When tetragonal ScZrMoO6 (space group P42nm, #102) is calculated with r2SCAN+U, the constant-volume heat capacity (Cv, 50 K) is 19.8 J/(mol K), the constant-volume heat capacity (Cv, 100 K) is 63.9 J/(mol K), the constant-volume heat capacity (Cv, 200 K) is 135.0 J/(mol K), the constant-volume heat capacity (Cv, 298 K) is 171.9 J/(mol K), the constant-volume heat capacity (Cv, 600 K) is 207.9 J/(mol K) and the constant-volume heat capacity (Cv, 1000 K) is 218.7 J/(mol K).
When cubic YZnF6 (space group Fm-3m, #225) is calculated with r2SCAN, the E above hull is 154 meV atom⁻¹, the cohesive energy E_c is 4.42 eV per atom, the Fermi-level density of states is 0.32 per eV per atom, the Sommerfeld constant without mass enhancement is 6.08 mJ/(mol K²) and the theoretical density is 3.28 g/cm3.
We ran PBEsol+DMFT on trigonal W2V2SSe7 (space group P3m1, #156) and found that its γ_el is 30.71 mJ/(mol K²).
We ran r2SCAN on orthorhombic Ti3Pt5 (space group Fmmm, #69) and found that its E above hull is 68 meV atom⁻¹, its cohesive energy E_c is 6.26 eV per atom, its Fermi-level density of states is 0.45 per eV per atom, its Sommerfeld constant without mass enhancement is 8.48 mJ/(mol K²), its theoretical density is 15.21 g/cm3 and its DFT+SOC formation energy is -0.937 eV per atom.
We ran r2SCAN on rhombohedral Ca4PtAu2 (space group R-3m, #166) and found that its E above hull is 65 meV atom⁻¹, its cohesive energy E_c is 3.76 eV per atom, its Fermi-level density of states is 0.57 per eV per atom, its Sommerfeld constant without mass enhancement is 9.45 mJ/(mol K²), its theoretical density is 6.89 g/cm3 and its DFT+SOC formation energy is -0.773 eV per atom.
We ran r2SCAN on monoclinic Mg8Rh2Au (space group C2/m, #12) and found that its E above hull is 26 meV atom⁻¹, its cohesive energy E_c is 2.92 eV per atom, its Fermi-level density of states is 0.33 per eV per atom, its Sommerfeld constant without mass enhancement is 8.6 mJ/(mol K²), its theoretical density is 5.00 g/cm3 and its DFT+SOC formation energy is -0.377 eV per atom.
We ran r2SCAN+rVV10 on tetragonal La5PSe4 (space group I4/mmm, #139) and found that its E above hull is 15 meV atom⁻¹, its cohesive energy E_c is 5.76 eV per atom, its Fermi-level density of states is 0.53 per eV per atom, its Sommerfeld constant without mass enhancement is 12.5 mJ/(mol K²) and its theoretical density is 6.18 g/cm3.
We ran r2SCAN on monoclinic AgIn6Ga2 (space group C2/m, #12) and found that its cohesive energy E_c is 2.50 eV per atom, its Fermi-level density of states is 0.36 per eV per atom, its Sommerfeld constant without mass enhancement is 7.65 mJ/(mol K²) and its theoretical density is 7.20 g/cm3.
We ran Eliashberg theory (on r2SCAN's linear response, with PBEsol's spin-orbit correction) on alpha-W and found that its electronic heat capacity coefficient calculated with r2SCAN, after any correction for spin-orbit interaction is 0.89 mJ/(mol K²), its T_c (anisotropic Eliashberg, r2SCAN, any SOC correction included) is 0.0 K, its electron-phonon coupling strength is 0.21, its superconducting critical temperature T_c (isotropic Migdal–Eliashberg, r2SCAN, with any spin–orbit coupling correction) is 0.0 K, its λ × mean-squared phonon energy from r2SCAN (SOC correction included, if any) is 86 meV² and its ω_log is 19.2 meV. When it is measured, the Sommerfeld coefficient is 0.9 mJ/(mol K²) (bcc) and the electron–phonon coupling constant is 0.28 (bulk value).
We ran PBEsol+DMFT on monoclinic CoCu3 (space group C2/m, #12) and found that its γ_el is 24.444 mJ/(mol K²).
When Ti6Ni7Zn16 (space group Fm-3m) is calculated with r2SCAN, the E above hull is 68 meV atom⁻¹, the cohesive energy E_c is 3.14 eV per atom, the Fermi-level density of states is 0.59 per eV per atom, the Sommerfeld constant without mass enhancement is 40.3 mJ/(mol K²) and the theoretical density is 7.36 g/cm3.
We ran r2SCAN, harmonic on hexagonal HfRuP (space group P-62m, #189) and found that its upper bound over lower bound of the lowest forbidden phonon frequency range (DFT-r2SCAN, 1 if there is none) is 1.05, its zero-point energy (ZPE) calculated with r2SCAN is 37.7 meV atom⁻¹ and its entropy of lattice vibrations at 298 K at the r2SCAN level is 91.2 J/(mol K).
When Hf3TiAs2P2 (space group P3m1) is calculated with r2SCAN, the E above hull is 4 meV atom⁻¹, the cohesive energy E_c is 5.85 eV per atom, the Fermi-level density of states is 0.28 per eV per atom, the Sommerfeld constant without mass enhancement is 5.20 mJ/(mol K²), the theoretical density is 9.11 g/cm3 and the DFT+SOC formation energy is -1.319 eV per atom.
When monoclinic YHf5N6 (space group C2/m, #12) is calculated with r2SCAN, the E above hull is 43 meV atom⁻¹, the cohesive energy E_c is 7.28 eV per atom, the Fermi-level density of states is 0.28 per eV per atom, the Sommerfeld constant without mass enhancement is 7.8 mJ/(mol K²), the theoretical density is 12.3 g/cm3 and the DFT+SOC formation energy is -1.890 eV per atom.
We ran r2SCAN on hexagonal TiAgAl2 (space group P-6m2, #187) and found that its 298.15 K entropy is 116.92 J/(mol K).
We ran PBEsol+DMFT on a 2D form of tetragonal V3S2 (space group I4/mmm, #139) (1L nanosheet) and found that its γ_el is 8.445 mJ/(mol K²).
We ran r2SCAN on trigonal VMo3Ga2C2 (space group P3m1, #156) and found that its E above hull is 42 meV atom⁻¹, its cohesive energy E_c is 5.55 eV per atom, its Fermi-level density of states is 0.53 per eV per atom, its Sommerfeld constant without mass enhancement is 9.92 mJ/(mol K²) and its theoretical density is 8.10 g/cm3.
When monoclinic PdAu8Al2 (space group C2/m, #12) is calculated with r2SCAN, the E above hull is 66 meV atom⁻¹, the cohesive energy E_c is 3.71 eV per atom, the Fermi-level density of states is 0.29 per eV per atom, the Sommerfeld constant without mass enhancement is 7.6 mJ/(mol K²), the theoretical density is 15.69 g/cm3 and the DFT+SOC formation energy is -0.211 eV per atom.
We ran r2SCAN on cubic YNiRhIn (space group F-43m, #216) and found that its E above hull is 114 meV atom⁻¹, its cohesive energy E_c is 4.69 eV per atom, its Fermi-level density of states is 0.82 per eV per atom, its Sommerfeld constant without mass enhancement is 7.72 mJ/(mol K²) and its theoretical density is 8.61 g/cm3.
When hexagonal Ba2PdCuSb2 (space group P-6m2, #187) is calculated with r2SCAN+rVV10, the E above hull is 0.0 meV atom⁻¹, the cohesive energy E_c is 4.04 eV per atom, the Fermi-level density of states is 0.24 per eV per atom, the Sommerfeld constant without mass enhancement is 3.48 mJ/(mol K²), the theoretical density is 6.51 g/cm3 and the DFT+SOC formation energy is -0.937 eV per atom.
When rhombohedral AgZnIn2 (space group R-3m, #166) is calculated with r2SCAN, the E above hull is 98 meV atom⁻¹, the cohesive energy E_c is 2.24 eV per atom, the Fermi-level density of states is 0.29 per eV per atom, the Sommerfeld constant without mass enhancement is 2.76 mJ/(mol K²) and the theoretical density is 8.12 g/cm3.
We ran r2SCAN on monoclinic Ta4V2Au3C3 (space group C2/c, #15) and found that its E above hull is 38 meV atom⁻¹, its cohesive energy E_c is 6.66 eV per atom, its Fermi-level density of states is 0.59 per eV per atom, its Sommerfeld constant without mass enhancement is 16.6 mJ/(mol K²), its theoretical density is 14.38 g/cm3 and its DFT+SOC formation energy is -0.482 eV per atom.
When hexagonal Sc3Zr3FeBi2 (space group P-62m, #189) is calculated with r2SCAN, the E above hull is 111 meV atom⁻¹, the cohesive energy E_c is 4.61 eV per atom, the Fermi-level density of states is 0.54 per eV per atom, the Sommerfeld constant without mass enhancement is 11.52 mJ/(mol K²), the theoretical density is 7.28 g/cm3 and the DFT+SOC formation energy is -0.324 eV per atom.
We ran r2SCAN on cubic Sc2O3 and found that its constant-volume heat capacity (Cv, 50 K) is 5.0 J/(mol K), its constant-volume heat capacity (Cv, 100 K) is 27.0 J/(mol K), its constant-volume heat capacity (Cv, 200 K) is 71.0 J/(mol K), its constant-volume heat capacity (Cv, 298 K) is 94.0 J/(mol K), its constant-volume heat capacity (Cv, 600 K) is 115.5 J/(mol K) and its constant-volume heat capacity (Cv, 1000 K) is 121.5 J/(mol K). Experiment gives it a heat capacity of 94.2 J/(mol K) (Mn2O3 type, 298 K).